DFT results

α-BeO, vacancy on the oxygen sublattice (VO), in the growth limit that most favours this defect / r²SCAN with HSE06 band edges (remark: further charges may be stable) / E_form at the VBM (q = +2) -6.27 eV / E_form at the VBM (q = +1) -2.21 eV / E_form at the VBM (q = 0) 2.03 eV / E_form at the VBM (q = -1) 10.59 eV / E_form at the VBM (q = -2) 19.04 eV
monoclinic CaVO2 (C2/m), titanium incorporated on the vanadium sublattice (Ti_{V}), 1 out of 8 / BLYP (remark: doubtful: the moment doesn't fit the electron count, so bands are partly filled on this k-mesh) / calculated E_LUMO − E_HOMO 0.000 eV
trigonal Sr6N3Br2Cl (P-3m1) / r²SCAN / average Bader charge of Sr 1.44 e / average Bader charge of N -2.02 e / average Bader charge of Br -0.85 e / average Bader charge of Cl -0.87 e
tetragonal HfZrAuZn (P4mm) / r²SCAN+SOC / enthalpy of formation -0.38 eV/atom
La4AgAuSi4 (Cm) / r²SCAN / crystallographic density D_x 6.625 g/cm^3 / nearest-neighbor distance averaged over all atoms 2.749 Å / cell length a 11.28 Å / b 4.431 Å / c 11.11 Å / conventional-cell β 118.6 degrees
monoclinic Ga2Se5 (C2/m), nanosheet, 1 ML / HSE12s / calculated E_g^dir 2.555 eV
mullite-type Bi2Al4O9, nitrogen incorporated on the oxygen sublattice (NO), Wyckoff position 4g (0.14, 0.07, 0) / r²SCAN with HSE06 band edges (remark: further charges may be stable) / zero-phonon line for electron capture in charge state 0 2.38 eV / lattice reorganization energy λ (e⁻ capture, initial q = 0) 0.99 eV / mean phonon energy of the q → q − 1 electron-capture transition with q = 0 61 meV / Huang–Rhys factor (lower bound) for electron capture in the 0 charge state 16.4 / classical NMP barrier (e⁻ capture, initial charge state 0) 0.48 eV / emission peak energy for radiative electron capture in charge state 0 1.38 eV
monoclinic BiO2 (C2/c) / r²SCAN / valence-band hole effective mass at an angle of 3° to the reciprocal axis c* 1.7 m₀ / hole effective mass along b 5.3 m₀ / m_h* (3° from a) 5.3 m₀
Y4BiS2 (Cmcm) / HSE06 with spin-orbit coupling / calculated energy gap 0.00 eV
HfSnO4 (P2/c) / r²SCAN+rVV10 / cell volume per atom 12.0 Å³/atom
hexagonal Ba3GaN3 (P63/m), temp. 300 K / r²SCAN / 50% quantile of the κ_L-weighted phonon frequency distribution 37 cm⁻¹ / 90% quantile of the κ_L-weighted phonon frequency distribution 182 cm⁻¹
orthorhombic Fe2PtAu3Ir2 (Pmmm) / r²SCAN / magnetic moment per atom 1.14 μ_B/atom
monoclinic MgLa2RhO6(0 1 0) (P21/c), film 11.2 angstroms in thickness / SOGGA / calculated energy gap 0.00 eV
cubic K2NpSnO6 (Fm-3m) / r²SCAN+U / highest O NQR frequency 1.45 MHz
Nb4Ge2C (Pbam) / r²SCAN / average Bader volume per Nb atom 15.0 Å3 / average Bader volume per Ge atom 20.1 Å3 / average Bader volume per C atom 11.6 Å3
monoclinic ZrTeSe (P21/m), neutral vacancy on the zirconium sublattice (VZr), Zr-rich chemical potentials / r²SCAN+rVV10 / energy of formation 5.14 eV
hexagonal Zr2Ta2GaB6 (P-6m2), substrate: AlN(0001) / r²SCAN / lattice mismatch strain with the AlN(0001) substrate at the best simple match 0.6 % / epitaxial strain on AlN(0001) at the optimal symmetry-conserving lattice match 0.6 % / epitaxial strain on AlN(0001) (best simple symmetry-preserving lattice match) 0.6 % / area of the smallest interface cell matching the AlN(0001) substrate to within 2% 8 Å²
hexagonal YPdAs (P63/mmc) / r²SCAN / CIELAB lightness 75 / CIELAB a* -2 / b* value 7 / colour coordinate C* (CIELAB) 7
Ba2Cu(PO4)2 (C2/m) / HSE06 / max. abs. magnetic moment per Cu atom (within atomic spheres) 0.76 μ_B
hexagonal HfZr(20-21) (P-6m2) / r²SCAN / surface formation energy 1.92 J/m2
monoclinic La2CoGeO6 (P21/c), temp. 300 K / r²SCAN+U / intragranular κ_lat along the a axis (grain size 100 nm) 3.2 W/(m K) / single-grain lattice thermal conductivity κ_l (b axis, 100 nm grain) 2.9 W/(m K) / κ_L ∥ c (within one 100 nm grain) 2.9 W/(m K)
monoclinic MnTi2Te6 (C2/m) / r²SCAN+rVV10 / ρ × λ (worst axis) 50.6 ×10⁻¹⁶ Ω m² / current spin polarisation P 3 %
tetragonal MnPt12Ga3 (P4/mmm) / r²SCAN / minimum Pt–Ga interatomic distance 2.76 Å / closest Pt–Pt contact distance 2.76 Å / minimum Mn–Pt interatomic distance 2.77 Å
orthorhombic YMg7Zn5 (Imm2) / r²SCAN / average Bader charge of Y 1.34 e / average Bader charge of Zn -1.88 e